DFT results

V3B3C (No. 63) by r²SCAN -> reflectance at 58.4 nm by TDDFT 36.6 %, reflectance at 30.4 nm by TDDFT 0.34 %, depth of absorption at 58.4 nm by TDDFT 6.3 nm, depth of absorption at 30.4 nm by TDDFT 23.2 nm
MoTc3Al2B4 (No. 38) by DFT-LDA -> reflectance at 58.4 nm by TDDFT 34.1 %, reflectance at 30.4 nm by TDDFT 0.72 %, depth of absorption at 58.4 nm by TDDFT 7.1 nm, depth of absorption at 30.4 nm by TDDFT 15.6 nm
Ba2CoS3 (No. 62) by r²SCAN -> reflectance at 58.4 nm by TDDFT 13.1 %, reflectance at 30.4 nm by TDDFT 0.48 %, depth of absorption at 58.4 nm by TDDFT 7.6 nm, depth of absorption at 30.4 nm by TDDFT 69.9 nm, depth of absorption at 30.4 nm over that at 58.4 nm 9.2
Ru2Ir7C (No. 164) by r²SCAN -> reflectance at 58.4 nm by TDDFT 32.0 %, reflectance at 30.4 nm by TDDFT 2.37 %, depth of absorption at 58.4 nm by TDDFT 3.6 nm, depth of absorption at 30.4 nm by TDDFT 14.4 nm